- InGaZnO₄ (IGZO) (P2/m), pair made of a Si dopant on a Ga site and the O vacancy (SiGa–VO), ordered alloy: DFT-HSE06 (remark: shallow levels aren't counted) highest stable charge state q_max 3 e, minimum stable defect charge q 1 e
- rock-salt magnesium oxide, pair made of a N dopant on an O site and a Ti dopant on a Mg site (NO–TiMg): DFT-HSE06 (remark: shallow levels aren't counted) highest stable charge state q_max 2 e, minimum stable defect charge q -1 e
- cubic yttria (Ia3̄), pair made of a Ge dopant on an Y site and a Si dopant on an Y site (GeY–SiY): DFT-HSE06 (remark: the host may rearrange around Ge_Y–Si_Y(+4); shallow levels aren't counted) highest stable charge state q_max 4 e
- wurtzite AlN (P63mc), Ca on Al's site next to a vacancy of N: DFT-HSE06 (remark: shallow levels aren't counted) highest stable charge state q_max 2 e, minimum stable defect charge q -2 e